- Nb₂C (P3̄m1), -3.6% uniaxial strain along [0001]: HSE06 lowest optical phonon at the zone centre (negative if imaginary) 169.7 cm⁻¹
- ZnTl₂Cl₄ (P2₁/m): r2SCAN+rVV10 electron density of states mass 0.91 m_e, effective density of conduction states at 300 K 2.2e+19 per cm³, distance to the next conduction band 0.16 eV, hole mass 1.9 m_e, hole density of states mass 3.1 m_e, effective density of valence states at 300 K 1.3e+20 per cm³
- Ni₂CoV₃P₆O₂₄ (P1): HSE06 sizes of the largest moments within atomic spheres (Co) 2.60 μB, sizes of the largest moments within atomic spheres (Ni) 1.78 μB, sizes of the largest moments within atomic spheres (V) 0.81 μB
- LaMnN2 (P1): r2SCAN shifted to the HSE06 gap calculated onset above band gap 0.15 eV, onset of direct absorption at 10 per μm 1.33 eV, direct absorption at 589 nm 31 per μm, efficiency of an ideal solar cell 0.5 μm thick by direct absorption 28.0 %
- ordered ScSb₀.₇₅As₀.₂₅ (Pm3̄m): PBEsol (remark: doubtful: the k-mesh, or the interpolation on it, may be too coarse) mean linear thermal expansion coefficient at 300 K 11.74 10⁻⁶/K, mean Grüneisen parameter at 300 K 1.584
- RuLiNa₃O₅ (P1̄): r²SCAN hole mass (at 11° from [1−1−1]) 13 m_e, hole mass (at 14° from [101]) 49 m_e
- Mo₂YCaO₈ (I4̄): r2SCAN+U calculated band gap 1.25 eV
- Al₂Ru₂Sc (P4/mbm): r²SCAN states at the Fermi level per eV per atom of its element (Sc 3d) 0.39, states at the Fermi level per eV per atom of its element (Ru 4d) 0.43, states at the Fermi level per eV per atom of its element (Al 3p) 0.14
- (001) V₃O₇ surface (C2/c), another cut: r²SCAN (remark: may be polar) surface energy 1.06 J/m²
- C6H12N2O4 (P-1): HSE06+D3 onset of strong absorption (10 per μm) 4.932 eV, reflectance at 589 nm 5.622 %, refractive index at 589 nm 1.622, extinction coefficient at 589 nm 0.000, refractive index at 193 nm 1.155, extinction coefficient at 193 nm 0.027
- CuIr₃Ca₂Si₄ (P4̄m2): r²SCAN quadrupole coupling size (Cu) 20.4 MHz, highest NQR line (Cu) 10.2 MHz
- Nb3Mo2Ge3C (P63/mcm), (11-20) surface: r²SCAN work function 4.48 eV
- AcS (Fm3̄m): r2SCAN+rVV10 daylight through a 10 nm film 83 %, mean interband ε2 from 800 to 2500 nm 2.8
- Ir3Rh5Sn4 (Pm): PBEsol transverse speed of sound in a polycrystal 2.318 km/s, elastic Debye temperature 310.4 K
- Pd₁₂Ca (P6/mmm): r²SCAN electrons per atom (filled shells, Pd 4d) 9.3, band centre from the Fermi level (filled shells, Pd 4d) -2.42 eV
- non-crystalline Ge₀.₄₁As₀.₂₅Se₀.₃₄: r2SCAN+rVV10 (remark: a learned potential made the glass; this method failed its lab check; its conductivities tend to be low) Allen-Feldman thermal conductivity (600 K) 0.209 W/(m K)
- GaHgMn₄C₂ (P6̄m2), no spin: WC density of states within about 0.2 eV of the Fermi level 1.400 states/eV per atom
- VErCsBr₆ (P312): r2SCAN+U+rVV10 hole mass (in the ab plane) 25 m_e
- half-Heusler SnPdZr, mobile holes (h⁺): HSE06 with spin–orbit coupling Seebeck coefficient at 900 K (doping 1e+18 per cm³) -68 μV/K, Seebeck coefficient at 900 K (doping 1e+19 per cm³) 298 μV/K, Seebeck coefficient at 900 K (doping 1e+20 per cm³) 316 μV/K, Seebeck coefficient at 900 K (doping 1e+21 per cm³) 142 μV/K
- SnPd₂Ag₃ (C2): HISS+SOC density of states within about 0.4 eV of the Fermi level 0.260 states/eV per atom, energy of mixing from Pd5Sn and Ag5Sn in the R32 structure -46.32 meV/atom
- SrIrGaSn (R3m), 193Ir Mössbauer spectrum: r²SCAN isomer shift against Ir metal (Ir) 0.26 mm/s
- (112̄1) CrNbSi surface (P6̄2m): r²SCAN surface energy 2.19 J/m²
- ordered Ga₁.₅Al₀.₅O₃ (R3̄), Mg_Al center: DD-RSH-CAM zero phonon line (electron capture at charge 0) 4.88 eV, relaxation energy (electron capture at charge 0) 1.71 eV, mean phonon energy (electron capture at charge 0) 55 meV, lower bound on the Huang Rhys factor (electron capture at charge 0) 30.9, classical barrier to nonradiative capture (electron capture at charge 0) 1.47 eV, emission peak if radiative (electron capture at charge 0) 3.17 eV
- CoWB (Pnma), mobile holes (h⁺): HSE06 with spin–orbit coupling Seebeck coefficient at 900 K (doping 1e+18 per cm³) -8 μV/K, Seebeck coefficient at 900 K (doping 1e+19 per cm³) -8 μV/K, Seebeck coefficient at 900 K (doping 1e+20 per cm³) -7 μV/K, Seebeck coefficient at 900 K (doping 1e+21 per cm³) 3 μV/K